Computed values

Calculations on Sr5Pa5O18 (space group P-1) with DFT-HSE06 yield a calculated band gap of 0.42 eV.

Calculations on ytterbium iron oxide (YbFeO4) (space group No. 141) with DFT-HSE06 yield a calculated band gap of 1.47 eV.

Calculations on Te2SO4F6 (space group P212121) with DFT-r2SCAN yield a calculated band gap of 4.70 eV.

With r2SCAN+rVV10, we obtain for LiPd2Ag3 intermetallic (space group No. 65) a calculated band gap of 0.00 eV.